First-principles data

r²SCAN gives a (11-20)-oriented rhombohedral Pb2CGe surface (space group R3m) (4.0-Å-thick slab) (remark: doubtful: the cells may differ in a second way, such as a distortion that only some of them made, so their differences needn't come from the stated change) a surface ionization potential (IP) of 4.58 eV.
r²SCAN predicts that a (1 0 -1)-oriented monoclinic MnNb3O6 surface (space group C2/m) (4 O termination above half a plane of Mn and Nb, from the bulk band edges) has a surface ionization potential (IP) of 3.84 eV.
r²SCAN predicts that a (10-11)-oriented alpha-hexaboron monoxide surface (O termination above 2 B, from the bulk band edges) has a surface ionization potential (IP) of 6.32 eV.
r²SCAN gives the (001) surface of BaBi6V4O20 (space group P-1) a surface ionization potential (IP) of 6.09 eV.
r2SCAN+rVV10 gives a (0 0 1)-oriented monoclinic vanadyl trifluoride surface (space group P2_1/c) (F termination above F, from the bulk band edges) a surface ionization potential (IP) of 10.34 eV.
HSE predicts that a (0 0 1)-oriented tetragonal CuGaAl4Se8 surface (space group P-42m) (half a plane of Cu termination above 2 Se, from the bulk band edges) has a surface ionization potential (IP) of 5.83 eV.
r²SCAN predicts that the (001) surface of stannite Cu2HgGeS4 (space group I-42m) (ending in half a plane of Cu over 2 S, from the bulk band edges) has a surface ionization potential (IP) of 4.89 eV.
HSE predicts that the (211) surface of Cu5Sc5O13 (space group P1) (ending in O over O and 2 O, from the bulk band edges) has a surface ionization potential (IP) of 6.32 eV.
r²SCAN gives a (0 0 1)-oriented surface of lakargiite (calcium zirconium oxide) a surface ionization potential (IP) of 6.13 eV.
HSE gives a (0 1 1)-oriented monoclinic disodium tellurite surface (space group P2_1/c) (O termination above Te, from the bulk band edges) a surface ionization potential (IP) of 5.85 eV.
r²SCAN gives a (0 0 1)-oriented orthorhombic Ag2UW2O10 surface (space group Pnma) a surface ionization potential (IP) of 6.50 eV.
r2SCAN+rVV10 predicts that a (1 1 0)-oriented monoclinic KSbTe2 surface (space group C2/c) has a surface ionization potential (IP) of 4.07 eV.